We ran DFT (r2SCAN) on Pd$_2$CoNiTe$_6$ (R3, no. 146) and found that its plasma frequency ω$_p$ is 2.90 eV, its rms electron group velocity at E$_F$ is 3.67 ×10⁵ m/s, its bulk resistivity × electron mean free path is 23.9 ×10⁻¹⁶ Ω m², its ħω_p,min is 2.86 eV, its ħω_p (max) is 3.00 eV and its product of bulk resistivity and mean free path (ρ$_{0λ}$) along the optimal axis is 23.2 ×10⁻¹⁶ Ω m².
We ran DFT (r2SCAN) on PdCaSrBa$_2$ (P4/mmm, no. 123) and found that its plasma frequency ω$_p$ is 2.53 eV, its rms electron group velocity at E$_F$ is 3.72 ×10⁵ m/s, its bulk resistivity × electron mean free path is 31.7 ×10⁻¹⁶ Ω m², its ħω_p,min is 2.47 eV, its ħω_p (max) is 2.65 eV and its product of bulk resistivity and mean free path (ρ$_{0λ}$) along the optimal axis is 28.3 ×10⁻¹⁶ Ω m².
We ran DFT (r2SCAN) on PtMg$_2$Si (P6$_3$/mmc, no. 194) and found that its plasma frequency ω$_p$ is 4.66 eV, its rms electron group velocity at E$_F$ is 8.36 ×10⁵ m/s, its bulk resistivity × electron mean free path is 20.2 ×10⁻¹⁶ Ω m², its ħω_p,min is 2.53 eV, its ħω_p (max) is 5.42 eV and its product of bulk resistivity and mean free path (ρ$_{0λ}$) along the optimal axis is 15.3 ×10⁻¹⁶ Ω m².
We ran DFT (r2SCAN) on Al$_3$Cu$_2$Ca$_4$ (C2/m, no. 12) and found that its plasma frequency ω$_p$ is 3.38 eV, its rms electron group velocity at E$_F$ is 4.83 ×10⁵ m/s, its bulk resistivity × electron mean free path is 23.0 ×10⁻¹⁶ Ω m², its ħω_p,min is 2.81 eV, its ħω_p (max) is 4.06 eV and its product of bulk resistivity and mean free path (ρ$_{0λ}$) along the optimal axis is 18.8 ×10⁻¹⁶ Ω m².
We ran DFT (r2SCAN) on GaInHfSc (P4mm, no. 99) and found that its plasma frequency ω$_p$ is 4.29 eV, its rms electron group velocity at E$_F$ is 4.52 ×10⁵ m/s, its bulk resistivity × electron mean free path is 13.4 ×10⁻¹⁶ Ω m², its ħω_p,min is 3.04 eV, its ħω_p (max) is 4.79 eV and its product of bulk resistivity and mean free path (ρ$_{0λ}$) along the optimal axis is 11.2 ×10⁻¹⁶ Ω m².
We ran DFT (r2SCAN) on CuPd$_3$La$_2$ (Pmm2, no. 25) and found that its plasma frequency ω$_p$ is 3.47 eV, its rms electron group velocity at E$_F$ is 4.88 ×10⁵ m/s, its bulk resistivity × electron mean free path is 21.0 ×10⁻¹⁶ Ω m², its ħω_p,min is 3.18 eV, its ħω_p (max) is 3.70 eV and its product of bulk resistivity and mean free path (ρ$_{0λ}$) along the optimal axis is 18.1 ×10⁻¹⁶ Ω m².
When Al$_{13}$Ba$_7$ (P-3m1, no. 164) is calculated with DFT (r2SCAN), the plasma frequency ω$_p$ is 2.98 eV, the rms electron group velocity at E$_F$ is 5.14 ×10⁵ m/s, the bulk resistivity × electron mean free path is 32.7 ×10⁻¹⁶ Ω m², the ħω_p,min is 1.40 eV, the ħω_p (max) is 3.51 eV and the product of bulk resistivity and mean free path (ρ$_{0λ}$) along the optimal axis is 25.0 ×10⁻¹⁶ Ω m².
We ran DFT (r2SCAN) on ordered Ta$_{0.5}$Nb$_{0.5}$Mn (Fm-3m, no. 225) and found that its plasma frequency ω$_p$ is 4.90 eV, its rms electron group velocity at E$_F$ is 7.21 ×10⁵ m/s and its bulk resistivity × electron mean free path is 15.1 ×10⁻¹⁶ Ω m².
When PtRhCoHf (Pmmm, no. 47) is calculated with DFT (r2SCAN), the plasma frequency ω$_p$ is 4.44 eV, the rms electron group velocity at E$_F$ is 5.50 ×10⁵ m/s, the bulk resistivity × electron mean free path is 14.8 ×10⁻¹⁶ Ω m², the ħω_p,min is 4.13 eV, the ħω_p (max) is 4.71 eV and the product of bulk resistivity and mean free path (ρ$_{0λ}$) along the optimal axis is 13.7 ×10⁻¹⁶ Ω m².
We ran DFT (r2SCAN) on GaZn$_3$ (I4/mmm, no. 139) and found that its plasma frequency ω$_p$ is 11.32 eV, its rms electron group velocity at E$_F$ is 16.4 ×10⁵ m/s, its bulk resistivity × electron mean free path is 6.44 ×10⁻¹⁶ Ω m², its ħω_p,min is 11.07 eV, its ħω_p (max) is 11.44 eV and its product of bulk resistivity and mean free path (ρ$_{0λ}$) along the optimal axis is 6.25 ×10⁻¹⁶ Ω m².
We ran DFT (r2SCAN) on VMoPt6 (C2/m) and found that its plasma frequency ω$_p$ is 3.02 eV, its rms electron group velocity at E$_F$ is 3.18 ×10⁵ m/s, its bulk resistivity × electron mean free path is 19.1 ×10⁻¹⁶ Ω m², its ħω_p,min is 2.86 eV, its ħω_p (max) is 3.22 eV and its product of bulk resistivity and mean free path (ρ$_{0λ}$) along the optimal axis is 17.1 ×10⁻¹⁶ Ω m².
When SnGa$_3$Rh$_4$Ca$_2$ (P-4m2, no. 115) is calculated with DFT (r2SCAN), the plasma frequency ω$_p$ is 3.97 eV, the rms electron group velocity at E$_F$ is 4.96 ×10⁵ m/s, the bulk resistivity × electron mean free path is 16.7 ×10⁻¹⁶ Ω m², the ħω_p,min is 3.13 eV, the ħω_p (max) is 4.33 eV and the product of bulk resistivity and mean free path (ρ$_{0λ}$) along the optimal axis is 14.2 ×10⁻¹⁶ Ω m².
We ran DFT (r2SCAN) on ordered LaPt$_2$In$_{0.5}$Ga$_{1.5}$ (P-4m2, no. 115) and found that its plasma frequency ω$_p$ is 4.38 eV, its rms electron group velocity at E$_F$ is 4.47 ×10⁵ m/s, its bulk resistivity × electron mean free path is 12.8 ×10⁻¹⁶ Ω m², its ħω_p,min is 2.79 eV, its ħω_p (max) is 4.98 eV and its product of bulk resistivity and mean free path (ρ$_{0λ}$) along the optimal axis is 10.1 ×10⁻¹⁶ Ω m².
When IrCa$_2$C (P4/mmm, no. 123) is calculated with DFT (r2SCAN), the plasma frequency ω$_p$ is 4.17 eV, the rms electron group velocity at E$_F$ is 6.12 ×10⁵ m/s, the bulk resistivity × electron mean free path is 18.1 ×10⁻¹⁶ Ω m², the ħω_p,min is 2.08 eV, the ħω_p (max) is 6.59 eV and the product of bulk resistivity and mean free path (ρ$_{0λ}$) along the optimal axis is 7.67 ×10⁻¹⁶ Ω m².
We ran DFT (r2SCAN) on Al$_4$Cr$_2$Sc (I4/mmm, no. 139) and found that its plasma frequency ω$_p$ is 2.68 eV, its rms electron group velocity at E$_F$ is 3.25 ×10⁵ m/s, its bulk resistivity × electron mean free path is 23.9 ×10⁻¹⁶ Ω m², its ħω_p,min is 1.40 eV, its ħω_p (max) is 3.13 eV and its product of bulk resistivity and mean free path (ρ$_{0λ}$) along the optimal axis is 17.9 ×10⁻¹⁶ Ω m².
When Bi$_2$PtTe (R-3m, no. 166) is calculated with r2SCAN+rVV10, the plasma frequency ω$_p$ is 7.89 eV, the rms electron group velocity at E$_F$ is 11.7 ×10⁵ m/s, the bulk resistivity × electron mean free path is 9.56 ×10⁻¹⁶ Ω m², the ħω_p,min is 7.53 eV, the ħω_p (max) is 8.56 eV and the product of bulk resistivity and mean free path (ρ$_{0λ}$) along the optimal axis is 7.92 ×10⁻¹⁶ Ω m².
We ran DFT (r2SCAN) on In$_8$Ag$_3$Ba$_3$ (Immm, no. 71) and found that its plasma frequency ω$_p$ is 3.23 eV, its rms electron group velocity at E$_F$ is 5.38 ×10⁵ m/s, its bulk resistivity × electron mean free path is 26.6 ×10⁻¹⁶ Ω m², its ħω_p,min is 2.96 eV, its ħω_p (max) is 3.38 eV and its product of bulk resistivity and mean free path (ρ$_{0λ}$) along the optimal axis is 24.2 ×10⁻¹⁶ Ω m².
We ran DFT (r2SCAN) on SmNiGe (Pnma) and found that its plasma frequency ω$_p$ is 3.19 eV, its rms electron group velocity at E$_F$ is 3.12 ×10⁵ m/s, its bulk resistivity × electron mean free path is 16.4 ×10⁻¹⁶ Ω m², its ħω_p,min is 2.82 eV, its ħω_p (max) is 3.78 eV and its product of bulk resistivity and mean free path (ρ$_{0λ}$) along the optimal axis is 11.1 ×10⁻¹⁶ Ω m².
When Am$_2$O$_6$S (C2/c, no. 15) is calculated with DFT (r2SCAN), the plasma frequency ω$_p$ is 0.34 eV, the rms electron group velocity at E$_F$ is 0.76 ×10⁵ m/s, the bulk resistivity × electron mean free path is 351 ×10⁻¹⁶ Ω m², the ħω_p,min is 0.11 eV, the ħω_p (max) is 0.46 eV and the product of bulk resistivity and mean free path (ρ$_{0λ}$) along the optimal axis is 194 ×10⁻¹⁶ Ω m².
When La4Mg3Ni (P4/mmm) is calculated with DFT (r2SCAN), the plasma frequency ω$_p$ is 3.04 eV, the rms electron group velocity at E$_F$ is 3.78 ×10⁵ m/s, the bulk resistivity × electron mean free path is 22.0 ×10⁻¹⁶ Ω m², the ħω_p,min is 2.74 eV, the ħω_p (max) is 3.18 eV and the product of bulk resistivity and mean free path (ρ$_{0λ}$) along the optimal axis is 18.7 ×10⁻¹⁶ Ω m².
We ran DFT (r2SCAN) on Mg3Zr13 (Amm2) and found that its plasma frequency ω$_p$ is 1.52 eV, its rms electron group velocity at E$_F$ is 1.49 ×10⁵ m/s, its bulk resistivity × electron mean free path is 35.0 ×10⁻¹⁶ Ω m², its ħω_p,min is 1.14 eV, its ħω_p (max) is 1.94 eV and its product of bulk resistivity and mean free path (ρ$_{0λ}$) along the optimal axis is 23.9 ×10⁻¹⁶ Ω m².
When InTiHf$_4$ (C2/m, no. 12) is calculated with DFT (r2SCAN), the plasma frequency ω$_p$ is 2.83 eV, the rms electron group velocity at E$_F$ is 2.79 ×10⁵ m/s, the bulk resistivity × electron mean free path is 18.5 ×10⁻¹⁶ Ω m², the ħω_p,min is 2.48 eV, the ħω_p (max) is 3.32 eV and the product of bulk resistivity and mean free path (ρ$_{0λ}$) along the optimal axis is 14.1 ×10⁻¹⁶ Ω m².
We ran DFT (r2SCAN) on Sr2Ir3CuSn4 (P-4m2) and found that its plasma frequency ω$_p$ is 3.82 eV, its rms electron group velocity at E$_F$ is 4.50 ×10⁵ m/s, its bulk resistivity × electron mean free path is 16.2 ×10⁻¹⁶ Ω m², its ħω_p,min is 2.27 eV, its ħω_p (max) is 4.39 eV and its product of bulk resistivity and mean free path (ρ$_{0λ}$) along the optimal axis is 12.4 ×10⁻¹⁶ Ω m².
We ran DFT (r2SCAN) on Cu$_3$Pt$_3$Rh$_2$ (Immm, no. 71) and found that its plasma frequency ω$_p$ is 3.80 eV, its rms electron group velocity at E$_F$ is 3.60 ×10⁵ m/s, its bulk resistivity × electron mean free path is 13.7 ×10⁻¹⁶ Ω m², its ħω_p,min is 2.50 eV, its ħω_p (max) is 4.33 eV and its product of bulk resistivity and mean free path (ρ$_{0λ}$) along the optimal axis is 11.0 ×10⁻¹⁶ Ω m².
When NiTiAs$_2$ (Pnma, no. 62) is calculated with DFT (r2SCAN), the plasma frequency ω$_p$ is 2.93 eV, the rms electron group velocity at E$_F$ is 3.19 ×10⁵ m/s, the bulk resistivity × electron mean free path is 19.2 ×10⁻¹⁶ Ω m², the ħω_p,min is 2.31 eV, the ħω_p (max) is 3.70 eV and the product of bulk resistivity and mean free path (ρ$_{0λ}$) along the optimal axis is 13.1 ×10⁻¹⁶ Ω m².
When Ir$_5$RhCr$_6$ (Immm, no. 71) is calculated with DFT (r2SCAN), the plasma frequency ω$_p$ is 4.57 eV, the rms electron group velocity at E$_F$ is 2.90 ×10⁵ m/s, the bulk resistivity × electron mean free path is 7.86 ×10⁻¹⁶ Ω m², the ħω_p,min is 4.38 eV, the ħω_p (max) is 4.81 eV and the product of bulk resistivity and mean free path (ρ$_{0λ}$) along the optimal axis is 7.33 ×10⁻¹⁶ Ω m².
When Zn$_5$Ni$_4$La$_2$ (Fmmm, no. 69) is calculated with DFT (r2SCAN), the plasma frequency ω$_p$ is 3.03 eV, the rms electron group velocity at E$_F$ is 3.43 ×10⁵ m/s, the bulk resistivity × electron mean free path is 19.7 ×10⁻¹⁶ Ω m², the ħω_p,min is 2.90 eV, the ħω_p (max) is 3.23 eV and the product of bulk resistivity and mean free path (ρ$_{0λ}$) along the optimal axis is 19.0 ×10⁻¹⁶ Ω m².
We ran DFT (r2SCAN) on AlMgBi$_2$O$_6$ (P2$_1$/c, no. 14) and found that its plasma frequency ω$_p$ is 1.49 eV, its rms electron group velocity at E$_F$ is 1.55 ×10⁵ m/s, its bulk resistivity × electron mean free path is 37.1 ×10⁻¹⁶ Ω m², its ħω_p,min is 1.05 eV, its ħω_p (max) is 2.04 eV and its product of bulk resistivity and mean free path (ρ$_{0λ}$) along the optimal axis is 20.9 ×10⁻¹⁶ Ω m².
We ran DFT (r2SCAN) on AgCo$_4$Ti$_5$ (P4/mmm, no. 123) and found that its plasma frequency ω$_p$ is 3.43 eV, its rms electron group velocity at E$_F$ is 3.25 ×10⁵ m/s, its bulk resistivity × electron mean free path is 14.8 ×10⁻¹⁶ Ω m², its ħω_p,min is 2.82 eV, its ħω_p (max) is 3.69 eV and its product of bulk resistivity and mean free path (ρ$_{0λ}$) along the optimal axis is 12.6 ×10⁻¹⁶ Ω m².
We ran DFT (r2SCAN) on Ni$_4$MgCa (F-43m, no. 216) and found that its plasma frequency ω$_p$ is 3.27 eV, its rms electron group velocity at E$_F$ is 2.85 ×10⁵ m/s, its bulk resistivity × electron mean free path is 15.6 ×10⁻¹⁶ Ω m² and its transport spin polarisation is 20 %.
When In$_8$Au$_3$Ba$_3$ (C2/m, no. 12) is calculated with DFT (r2SCAN), the plasma frequency ω$_p$ is 3.03 eV, the rms electron group velocity at E$_F$ is 4.49 ×10⁵ m/s, the bulk resistivity × electron mean free path is 26.7 ×10⁻¹⁶ Ω m², the ħω_p,min is 2.40 eV, the ħω_p (max) is 3.88 eV and the product of bulk resistivity and mean free path (ρ$_{0λ}$) along the optimal axis is 17.2 ×10⁻¹⁶ Ω m².
We ran DFT (r2SCAN) on EuAu$_2$S$_4$O$_{16}$ (C2/m, no. 12) and found that its plasma frequency ω$_p$ is 0.58 eV, its rms electron group velocity at E$_F$ is 0.73 ×10⁵ m/s, its bulk resistivity × electron mean free path is 118 ×10⁻¹⁶ Ω m², its ħω_p,min is 0.12 eV, its ħω_p (max) is 0.79 eV and its product of bulk resistivity and mean free path (ρ$_{0λ}$) along the optimal axis is 66.3 ×10⁻¹⁶ Ω m².